Computed values

Calculations on Mn2FeSi6 (space group P4/mmm) (double counting: fixed, bands: r2scan, kelvin: 600, wavelength: 5000) with r2SCAN+DMFT at 600 K with a fixed double counting yield a PM-phase bandgap Eg in the DMFT calculation of optical spectra of 0.0 eV, a DMFT-calculated reflectivity R at λ = 5000 nm of 84 %, an optical absorption coefficient α at λ = 5000 nm (DMFT) of 23.0 per μm, a ratio of DMFT to DFT optical spectral weight up to 0.5 eV of 80 %, a DMFT solar absorptance of a flat surface of 57 % and a daylight transmittance of a 10 nm film of the metal from dynamical mean-field theory of 32 %.
Calculations on K2TlCo8Te8 (potassium thallium cobalt telluride) (space group P4/mmm, No. 123) (double counting: fixed, bands: r2scan, kelvin: 600, wavelength: 5000) with r2SCAN+DMFT at 600 K with no U on the anions and a fixed double counting yield a PM-phase bandgap Eg in the DMFT calculation of optical spectra of 0.0 eV, a DMFT-calculated reflectivity R at λ = 5000 nm of 81 %, an optical absorption coefficient α at λ = 5000 nm (DMFT) of 20.6 per μm, a ratio of DMFT to DFT optical spectral weight up to 0.5 eV of 85 %, a DMFT solar absorptance of a flat surface of 62 % and a daylight transmittance of a 10 nm film of the metal from dynamical mean-field theory of 60 %.